* ZnAl2Se4 (zinc aluminum selenide) [I-4]: ensemble Monte Carlo (on r2SCAN's valleys corrected by HSE06) drift velocity of electrons in an electric field of 100 kV/cm 1.31 10⁷ cm/s